Calculated properties

Within HSE06, In12AuPtSr2 [I4/mmm, No. 139] is found to have a wavenumber of the lowest-lying optical phonon at the Brillouin zone centre (negative if imaginary) of 34.82 cm-1.
Al2Co3Sc [P-3m1, No. 164] was studied in PBEsol, where its shear modulus G equals 107 GPa and its Young's modulus equals 265 GPa.